Computed values

r2SCAN run on CoAsS (Pca21), (100) surface, ending in AsS over 2 Co, from the bulk band edges finished: surface electron affinity (EA) = 4.54 eV
r2SCAN run on HfTeH2 (R3m, No. 160), (11-20) surface plane, t_film = 8.9 Å finished: surface electron affinity (EA) = 3.87 eV
HSE06 run on Sr3Ge2B6O16 (P-1, No. 2), (011) surface plane, outermost layer O, subsurface SrO, from the bulk band edges finished: surface electron affinity (EA) = 1.29 eV
r2SCAN run on LaEr3S6 (P2_1/m, No. 11), (100) surface plane, outermost layer S, subsurface Er, S and S, from the bulk band edges (remark: 4f levels left out) finished: surface electron affinity (EA) = 4.04 eV